* 3R-MoTe2 in R3m: r²SCAN+rVV10 cell volume (hexagonal axes, 9 atoms) 232.4 Å³